Simulation summary

Ba3Si2GeO9 (space group R-3m, #166)
functional: DFT (r2SCAN)
volume per atom: 12.2 Å3/atom

AlPdLu (space group P-62m, #189)
functional: DFT (r2SCAN)
volume per atom: 18.9 Å3/atom